DFT results

Q: What does r2SCAN+D4 give for N$_{2}$S$_{3}$As$_{2}$F$_{12}$ (P1)?
A: The unit cell volume is 307.4 Å³, the number of formula units Z is 1 and the volume per atom is 16.18 Å³.